Calculated properties

## Ag2PbMgS4 [I-4, no. 82]
r2SCAN+rVV10 results
unit-cell volume (16 atoms): 388.3 Å³
volume per atom: 24.27 Å³

## CsGaCl3 [Fm-3m, no. 225]
r2SCAN+rVV10 results
unit cell volume: 1127 Å³
number of formula units Z: 8

## Li6ZnO4 [P42/nmc, no. 137]
MACE-MPA-0 (machine-learned potential) results
volume of the conventional unit cell: 205.5 Å³
number of formula units Z: 2
volume per atom: 9.340 Å³

## Dy6WO12 [P21/c, no. 14]
r2SCAN results
volume of the conventional unit cell (Z = 4): 1030 Å³
volume per atom: 13.55 Å³

## LiHTe [Pmc21]
SevenNet-0 (machine-learned potential) results
unit cell volume: 261.4 Å³
number of atoms in the cell: 12

## MgHgO2 [R-3m, no. 166]
PBEsol results
conventional cell volume (hexagonal axes): 159.8 Å³
number of formula units Z: 3

## Nb4Ru [C2/m, no. 12]
PBEsol results
unit cell volume (10 atoms): 165.2 Å³

## NiSiP2 [I-42d, no. 122]
r2SCAN results
unit cell volume: 269.0 Å³
number of formula units Z: 4

## Ca2MoN3 [P-1, no. 2]
r2SCAN+D3(BJ) results
volume of the conventional unit cell (12 atoms): 177.9 Å³

## zinc chloride [Pna21, no. 33]
PET-OMat-S+D3(BJ) (machine-learned potential) results
conventional cell volume: 296.8 Å³
number of formula units Z: 4

## BaRhSi [P213, no. 198]
r2SCAN results
unit cell volume (Z = 4): 292.9 Å³
volume per atom: 24.41 Å³

## Mg2SbH [P4/nmm, no. 129]
PET-MAD-S 1.6 (machine-learned potential) results
cell volume V (Z = 2): 142.8 Å³
volume per atom: 17.85 Å³

## Zr6CN5 [C2/m, no. 12]
PBEsol results
cell volume V (Z = 2): 287.3 Å³
volume per atom: 11.97 Å³

## MoRh6Sn [P4/mmm]
HSE06 results
cell volume (Z = 1): 114.4 Å³

## Hg5In2S8 [I-4m2, no. 119]
r2SCAN+rVV10 results
volume of the conventional unit cell (Z = 2): 759.3 Å³

## FeCo2Ni5 [Cmmm, no. 65]
MEAM (force field) results
volume of the conventional unit cell (Z = 2): 178.1 Å³

## La2CoNiSe6 [R-3, no. 148]
PBEsol results
cell volume V (hexagonal axes): 615.2 Å³
number of atoms in the cell: 30
volume per atom: 20.51 Å³

## Al2SnO4 [Ama2, no. 40]
r2SCAN+rVV10 results
volume of the unit cell (Z = 4): 387.2 Å³

## ZnHfN2 [I-42d, no. 122]
PET-OMat-S (machine-learned potential) results
conventional cell volume: 220.2 Å³
number of formula units Z: 4

## RbNaPb2Se3 [P-1, no. 2]
r2SCAN+rVV10 results
cell volume V (14 atoms): 443.7 Å³

## Hf2TaNbC4 [P4/mmm, no. 123]
MACE-MPA-0 (machine-learned potential) results
cell volume: 95.13 Å³
number of atoms in the cell: 8

## Sc3InO2 [Pmmn, no. 59]
r2SCAN+rVV10 results
cell volume (Z = 2): 213.2 Å³

## HfZrTi2Ni4Ge4 [Pm]
PET-MAD-S 1.6 (machine-learned potential) results
cell volume: 189.0 Å³
number of formula units Z: 1

## thiourea (CH4N2S) [Pnma, no. 62]
HSE06+D3 results
unit-cell volume (32 atoms): 348.6 Å³
volume per atom: 10.89 Å³

## ordered Al3Si0.5Ge0.5 [P-6m2, no. 187]
TPSS results
volume of the conventional unit cell (8 atoms): 130.0 Å³

## HfZrO4 [Pban]
PBE results
unit cell volume: 136.6 Å³
number of atoms in the cell: 12

## GeSiCSn [Pmm2, no. 25]
PBEsol results
conventional cell volume: 71.37 Å³
number of atoms in the cell: 4
volume per atom: 17.84 Å³

## Pb6Cd2S3Se5 [Pm]
PBEsol results
unit cell volume: 412.8 Å³
number of formula units Z: 1

## AgGa3As2Se2 [P-4m2, no. 115]
PET-MAD-S 1.6 (machine-learned potential) results
unit cell volume: 191.3 Å³
number of formula units Z: 1

## Ca2PdAuP2 [Amm2, no. 38]
r2SCAN-L results
cell volume V (12 atoms): 245.3 Å³
volume per atom: 20.44 Å³

## Ca6Ge2ON [Fm-3m, no. 225]
r2SCAN results
unit cell volume: 854.4 Å³
number of atoms in the cell: 40
volume per atom: 21.36 Å³

## NaIrSe2 [R3m, no. 160]
PBEsol results
cell volume V (hexagonal axes, 12 atoms): 248.4 Å³